formula	symmetry	method	EFG tensor eigenvalue Vzz for O [×10²¹ V/m²]	quadrupole asymmetry parameter for oxygen	magnitude of e²qQ/h at the O site [MHz]	highest ν_NQR(O) [MHz]
Eu4OBr6	P6_3mc, hexagonal	r2SCAN+rVV10	0.57	0.00	0.352	0.106